{"formula": "Sc2Pt3AuSi4", "sg": "P-4m2", "xc": "r²SCAN", "remark": "metallic, and in good metals electrons carry most of the heat", "K/G": 5.05, "longitudinal elastic wave velocity (vl) [km s⁻¹]": 4.59, "transverse sound velocity [km s⁻¹]": 1.82, "mean acoustic wave velocity [km s⁻¹]": 2.06, "Debye temperature [K]": 240, "minimum lattice thermal conductivity κ_min [W m-1 K-1]": 0.70}
{"formula": "HfSeS", "sg": "P21/m", "xc": "r2SCAN+rVV10", "K/G": 1.41, "longitudinal elastic wave velocity (vl) [km s⁻¹]": 3.21, "transverse sound velocity [km s⁻¹]": 1.94, "mean acoustic wave velocity [km s⁻¹]": 2.14, "Debye temperature [K]": 221, "minimum lattice thermal conductivity κ_min [W m-1 K-1]": 0.47}